- CuC3N4H5S (P21/c): r2SCAN+rVV10 net magnetization 0.00 Bohr magnetons per atom
- BaCu9Al2 (I41/amd): r2SCAN net magnetization 0.00 Bohr magnetons per atom
- NiCo3 (P4/mmm, No. 123): r2SCAN net magnetization 1.56 Bohr magnetons per atom
- monoclinic tungsten dioxide: SCAN net magnetization 0.00 Bohr magnetons per atom
- ScCoGa (P-62m): r2SCAN net magnetization 0.00 Bohr magnetons per atom
- Ti2CsCl7 (P2/c, No. 13): r2SCAN+U+rVV10 net magnetization 0.00 Bohr magnetons per atom
- Mo3AlSr6O14 (C2, No. 5): r2SCAN+U net magnetization 0.00 Bohr magnetons per atom
- MnSrTeO6 (P312, No. 149): r2SCAN+U net magnetization 0.00 Bohr magnetons per atom
- LuTlTe2 (R-3m, No. 166): r2SCAN+rVV10 net magnetization 0.00 Bohr magnetons per atom
- VPtSi (Pnma): LDA (remark: not the ground state) net magnetization 0.11 Bohr magnetons per atom
- SnAg2SeS2 (Cmc21, No. 36): r2SCAN net magnetization 0.00 Bohr magnetons per atom
- Nb3Hf2S2 (I4/mmm, No. 139): r2SCAN net magnetization 0.00 Bohr magnetons per atom